Calculated properties

Compound & Space group & Theory & Vibrational free energy at 50 K [meV per atom] & Vibrational free energy at 100 K [meV per atom] & Vibrational free energy at 200 K [meV per atom] & Vibrational free energy at 298 K [meV per atom] & Vibrational free energy at 600 K [meV per atom] & Vibrational free energy at 1000 K [meV per atom] \\
\hline
MnCr2SnO6 & R3 & r²SCAN+U & 71 & 70 & 63 & 50 & -27 & -183 \\
Bi$_{2}$Se$_{3}$ (dibismuth triselenide) & P$\bar{3}$m1 & r²SCAN+rVV10 & 18 & 10 & -20 & -61 & -234 & -522 \\